First-principles data

- monoclinic Pd2Pt3Te [C2/m]: PET-OMat-S (machine-learned potential) unit-cell volume 200.7 Å³, number of atoms in the cell 12, volume per atom 16.72 Å³
- Pb2HfTiO6 [P4/mmm]: r2SCAN meta-GGA unit-cell volume 131.9 Å³, number of formula units Z 1